First-principles data

Ag₃Mg₃Sc₄ (space group Cmmm, orthorhombic)
functional: DFT (r2SCAN)
magnetic moment per formula unit: 0.00 μB

GaCoCr₄Ge₂ (space group I4/mcm, tetragonal)
functional: DFT (r2SCAN)
remark: the magnetic order is undecided
magnetic moment per formula unit: 1.75 μB

Ni₆Co₂Y₄SiGe₇ (space group I4̄2m, tetragonal)
functional: DFT (r2SCAN)
remark: another spin order may be lower
magnetic moment per formula unit: 2.44 μB

rock-salt BaO
functional: DFT (r2SCAN)
magnetic moment per formula unit: 0.00 μB

EuYbSn (space group P63/mmc)
functional: DFT (r2SCAN)
magnetic moment per formula unit: 7.04 μB

Cu2RuO5 (space group P2/m)
functional: DFT (r2SCAN)
remark: the magnetic order is undecided
magnetic moment per formula unit: 0.44 μB

Ce₂Li₃C₄O₁₂F (space group P6₃/mmc, hexagonal)
functional: HISS
remark: another spin order may be lower
magnetic moment per formula unit: 2.00 μB

ZrSrTeO₆ (space group P312, trigonal)
functional: DFT (r2SCAN)
magnetic moment per formula unit: 0.00 μB

Pd₂VTe₄Se₂ (space group P3m1, trigonal)
functional: PBE+D3(BJ)
remark: another spin order may be lower
magnetic moment per formula unit: 1.64 μB

Ni₃Rh₄ (space group Cm, monoclinic)
functional: DFT (r2SCAN)
magnetic moment per formula unit: 4.40 μB

Cu₄O₃ (space group I4₁/amd, tetragonal)
functional: RPBE
remark: in its own antiferromagnetic order
magnetic moment per formula unit: 0.00 μB

VNi2Te6 (space group C2/m)
functional: rVV10
remark: another spin order may be lower
magnetic moment per formula unit: 1.81 μB

InPt₂YLu (space group P4₂/mnm, tetragonal)
functional: DFT (r2SCAN)
magnetic moment per formula unit: 0.00 μB

Na2TiCrTe4 (space group P2/m)
functional: optB88-vdW
remark: another spin order may be lower
magnetic moment per formula unit: 4.0 μB

BeAg₂SiTe₄ (space group I4̄, tetragonal)
functional: DFT (r2SCAN)
magnetic moment per formula unit: 0.00 μB

SnCu₂Y₂ (space group P4/mbm, tetragonal)
functional: DFT (r2SCAN)
magnetic moment per formula unit: 0.00 μB

Fe₃Sr₂O₅ (space group Immm, orthorhombic)
functional: BEEF-vdW
remark: another spin order may be lower
magnetic moment per formula unit: 10.68 μB

CaVSb2 (space group R3m)
functional: r2SCAN+SOC
remark: another spin order may be lower
magnetic moment per formula unit: 1.81 μB

Ag₃FrF₆ (space group P1, triclinic)
functional: DFT (r2SCAN)
magnetic moment per formula unit: 0.00 μB

Ac2NiMnO6 (space group P4/mmm)
functional: r2SCAN+U
magnetic moment per formula unit: 5.0 μB

Ga₆Co₅Fe (space group Immm, orthorhombic)
functional: DFT (r2SCAN)
magnetic moment per formula unit: 0.00 μB

NaSb₃F₁₀ (space group P6₃, hexagonal)
functional: rev-vdW-DF2
magnetic moment per formula unit: 0.00 μB

Na₄GaTiSi₂O₁₂P (space group Cc, monoclinic)
functional: DFT (r2SCAN)
magnetic moment per formula unit: 0.00 μB

FeNaO₂ (space group C2/m, monoclinic)
functional: PBEsol+U
magnetic moment per formula unit: 0.00 μB